At the r²SCAN with the coupling to phonons level, tetragonal NaPtGe$_{3}$ (I4mm) shows an electronic heat capacity coefficient γ$_{el}$ (r2SCAN functional) of 8.56 mJ/(mol K²).

According to r²SCAN with the coupling to phonons, tetragonal La$_{2}$Cu$_{2}$In (P4/mbm) has an electronic heat capacity coefficient γ$_{el}$ (r2SCAN functional) of 13.80 mJ/(mol K²).

According to r²SCAN with the coupling to phonons, Na2Pt3P (R-3m) has an electronic heat capacity coefficient γ$_{el}$ (r2SCAN functional) of 5.64 mJ/(mol K²).

At the r²SCAN with the coupling to phonons level, hexagonal BaNb$_{6}$S$_{8}$ (P$\bar{6}$) shows an electronic heat capacity coefficient γ$_{el}$ (r2SCAN functional) of 7.81 mJ/(mol K²).